{"compound": "Hf4CuSi3", "space_group": "Pmm2, #25", "method": "DFT-r2SCAN", "magnetic moment [μB/atom]": 0.00}
{"compound": "MoO(PO4)", "space_group": "Cc, #9", "method": "r2SCAN+U", "magnetic moment [μB/atom]": 0.00}